Simulation summary

r2SCAN+rVV10 gives thallium lanthanum iodide (TlLaI) (#164) a calculated bandgap of 0.5 eV.

PBEsol predicts that VPd3 (Pm-3m) (+2.25% uniaxial strain along [111]) (remark: not the ground state; without LO-TO splitting) has a top zone-centre optical mode of 230 cm^-1.

r2SCAN+rVV10 predicts that Na2PbPuSe4 (P2/m) has a hole mass 3° off the ab-plane normal of 0.58 m_e, a hole eff. mass (b direction) of 1.7 m_e and a hole mass 3° off the a-axis of 3.9 m_e.

r2SCAN gives Ta7Nb2Pd intermetallic (#2) an elastic stiffness constant C44 of 60.8 GPa, an elastic stiffness constant C55 of 60.4 GPa, an elastic stiffness constant C66 of 61.0 GPa, an elastic stiffness constant C14 of -1.5 GPa, an elastic stiffness constant C15 of 0.8 GPa and an elastic stiffness constant C16 of -4.4 GPa.

r2SCAN predicts that Pd3Ge4 (R-3m) has a Pd-4d N(E_F) per eV per Pd atom of 0.23, a Ge-4s N(E_F) per eV per Ge atom of 0.083 and a Ge-4p N(E_F) per eV per Ge atom of 0.35.

r2SCAN predicts that MgNbIrZn intermetallic (#216) has an elastic stiffness constant C11 of 207 GPa, an elastic stiffness constant C12 of 149 GPa and an elastic stiffness constant C44 of 99.9 GPa.

r2SCAN+rVV10 with HSE06 band edges gives hexagonal BaAgP(10-10) on a cubic InP(110) substrate a VBM of the film relative to the substrate of 1.24 eV and a CBM of the film relative to the substrate of 0.592 eV.

r2SCAN gives MgHf2Co2Ir2Al (#115) a bulk resistivity times mean free path along the axis where the product is largest of 20.8 ×10⁻¹⁶ Ω m².

r2SCAN predicts that calcium lanthanum hydride (CaLaH5) (#109) has a cell volume per atom of 12 Å³ per atom.

the study of adsorption in HSE06+D4 (starting from r2SCAN's structures) predicts that a (102) slab of calcium copper arsenide (CaCu4As3) (#123) has a ΔE_H* (HSE06+D4) of -0.08 eV, an energy of adsorption of CO from the D4-corrected HSE06 hybrid functional of -0.58 eV and a HSE06-D4 adsorption energy of H relative to that of CO of 0.50 eV.

vdW-DF-C09 gives the (010) surface of KCNS (Pbcm) (9.9 Å film) (remark: doubtful: it includes the strain energy of another functional's geometry) a surface energy γ of 0.4 J m-2.

r2SCAN+SOC gives Cd substituting for Ti in L12 TiPt3 (Pm-3m) (1 in 8) (remark: doubtful) a near-Fermi-level density of states (DOS, window half-width ≈ 0.4 eV) of 0.397 states/eV per atom.